Computed values

At the r²SCAN level, Pt15OsCo16 [P4/mmm] shows a unit cell volume (32 atoms) of 426.9 Å³.

At the MS1 level, PtIr6 [C2/m] shows a unit cell volume (14 atoms) of 195.5 Å³.

At the PET-MAD-S 1.6+D3(BJ) (machine-learned potential) level, YF3 [Pm-3m] shows a unit cell volume of 81.83 Å³ and a number of atoms in the cell of 4.

According to GGA-PBEsol, hcp Ru has a unit cell volume (2 atoms) of 26.63 Å³ and a volume per atom of 13.31 Å³.

At the GGA-PBE level, Sn8AuPd [C222] shows a unit cell volume (20 atoms) of 510.5 Å³.

At the GGA-PBEsol level, Ca3SbBr2Cl [P4/mmm] shows a unit cell volume (Z = 1) of 214.1 Å³ and a volume per atom of 30.59 Å³.

At the r²SCAN level, NaGa2 [Imma] shows a unit cell volume (12 atoms) of 243.4 Å³ and a volume per atom of 20.28 Å³.

According to SevenNet-0 (machine-learned potential), sillimanite (Al2SiO5) has a unit cell volume of 342.8 Å³, a number of formula units Z of 4 and a volume per atom of 10.71 Å³.

At the r²SCAN level, CaZrHf2O7 [C2] shows a unit cell volume (22 atoms) of 338.5 Å³ and a volume per atom of 15.39 Å³.

According to LDA, SbGaN2 [R-3m] has a unit cell volume (hexagonal axes, 12 atoms) of 145.8 Å³ and a volume per atom of 12.15 Å³.

According to HSE, Hg3MgS2Te2 [Amm2] has a unit cell volume of 477.4 Å³, a number of formula units Z of 2 and a volume per atom of 29.84 Å³.

According to r²SCAN, ReAgSr2O6 [P21/c] has a unit cell volume of 279.8 Å³ and a number of atoms in the cell of 20.